Calculated properties

r2SCAN+rVV10 gives STeZn2 in No. 122 an energy of formation of -0.72 eV/atom.
DFT (r2SCAN) predicts that MgZrAu2 in P4/mmm has an energy of formation of -0.59 eV/atom.
r2SCAN+rVV10 predicts that La3AsO in Pm-3m has an energy of formation of -1.74 eV/atom.
DFT (r2SCAN) gives Ca2SnSiTe6 in P-1 an energy of formation of -0.82 eV/atom.
PET-MAD-S 1.6 (machine-learned potential) gives BaCaGe2Hg2 in No. 187 (superlattice period 2 + 2) an energy of formation of -0.57 eV/atom.
r2SCAN+rVV10 gives C18H22CuN4O8S2 in No. 2 an energy of formation of -0.36 eV/atom.
hybrid DFT (HSE06) gives MoTa in No. 221 an energy of formation of -0.21 eV/atom.
r2SCAN+rVV10 predicts that Br10Cu3Rb4 in No. 139 has an energy of formation of -1.17 eV/atom.